DFT results

According to r2SCAN, Li3PS4 (Pmn21) has a one-dimensional r.m.s. amplitude of vibration of lithium atoms at 0 K of 0.096 Å, a one-dimensional r.m.s. amplitude of vibration of phosphorus atoms at 0 K of 0.049 Å and a one-dimensional r.m.s. amplitude of vibration of sulfur atoms at 0 K of 0.059 Å.
At the r2SCAN level, BaTaO3 (Pm-3m) shows a one-dimensional r.m.s. amplitude of vibration of barium atoms at 0 K of 0.035 Å, a one-dimensional r.m.s. amplitude of vibration of tantalum atoms at 0 K of 0.025 Å and a one-dimensional r.m.s. amplitude of vibration of oxygen atoms at 0 K of 0.054 Å.
According to r2SCAN+rVV10, Ba2TeS (P63/mmc) has a one-dimensional r.m.s. amplitude of vibration of barium atoms at 0 K of 0.041 Å, a one-dimensional r.m.s. amplitude of vibration of tellurium atoms at 0 K of 0.042 Å and a one-dimensional r.m.s. amplitude of vibration of sulfur atoms at 0 K of 0.059 Å.
According to r2SCAN, sodium strontium orthoborate (P21/c) has a one-dimensional r.m.s. amplitude of vibration of sodium atoms at 0 K of 0.060 Å, a one-dimensional r.m.s. amplitude of vibration of strontium atoms at 0 K of 0.041 Å, a one-dimensional r.m.s. amplitude of vibration of boron atoms at 0 K of 0.053 Å and a one-dimensional r.m.s. amplitude of vibration of oxygen atoms at 0 K of 0.063 Å.
According to r2SCAN+rVV10, Sr4P2Se (Fd-3m) has a one-dimensional r.m.s. amplitude of vibration of strontium atoms at 0 K of 0.047 Å, a one-dimensional r.m.s. amplitude of vibration of phosphorus atoms at 0 K of 0.057 Å and a one-dimensional r.m.s. amplitude of vibration of selenium atoms at 0 K of 0.051 Å.
According to r2SCAN+rVV10, RhGeTe3 (R-3) has a one-dimensional r.m.s. amplitude of vibration of rhodium atoms at 0 K of 0.036 Å, a one-dimensional r.m.s. amplitude of vibration of germanium atoms at 0 K of 0.044 Å and a one-dimensional r.m.s. amplitude of vibration of tellurium atoms at 0 K of 0.038 Å.
At the r2SCAN level, Gd3InN (Pm-3m) shows a one-dimensional r.m.s. amplitude of vibration of gadolinium atoms at 0 K of 0.035 Å, a one-dimensional r.m.s. amplitude of vibration of indium atoms at 0 K of 0.039 Å and a one-dimensional r.m.s. amplitude of vibration of nitrogen atoms at 0 K of 0.060 Å.
At the r2SCAN level, lithium hexafluorophosphate (R-3) shows a one-dimensional r.m.s. amplitude of vibration of lithium atoms at 0 K of 0.094 Å, a one-dimensional r.m.s. amplitude of vibration of phosphorus atoms at 0 K of 0.044 Å and a one-dimensional r.m.s. amplitude of vibration of fluorine atoms at 0 K of 0.064 Å.
At the r2SCAN level, lithium monouranate (Pnma) shows a one-dimensional r.m.s. amplitude of vibration of lithium atoms at 0 K of 0.094 Å, a one-dimensional r.m.s. amplitude of vibration of uranium atoms at 0 K of 0.027 Å and a one-dimensional r.m.s. amplitude of vibration of oxygen atoms at 0 K of 0.060 Å.
At the r2SCAN level, L12 ZrIr3 (Pm-3m) shows a one-dimensional r.m.s. amplitude of vibration of zirconium atoms at 0 K of 0.032 Å and a one-dimensional r.m.s. amplitude of vibration of iridium atoms at 0 K of 0.026 Å.
At the r2SCAN+rVV10 level, In3GaSb4 (P-43m) shows a one-dimensional r.m.s. amplitude of vibration of indium atoms at 0 K of 0.043 Å, a one-dimensional r.m.s. amplitude of vibration of gallium atoms at 0 K of 0.047 Å and a one-dimensional r.m.s. amplitude of vibration of antimony atoms at 0 K of 0.040 Å.
According to r2SCAN, stannite Cu2MnSnSe4 (I-42m) has a one-dimensional r.m.s. amplitude of vibration of copper atoms at 0 K of 0.055 Å, a one-dimensional r.m.s. amplitude of vibration of manganese atoms at 0 K of 0.052 Å, a one-dimensional r.m.s. amplitude of vibration of tin atoms at 0 K of 0.039 Å and a one-dimensional r.m.s. amplitude of vibration of selenium atoms at 0 K of 0.044 Å.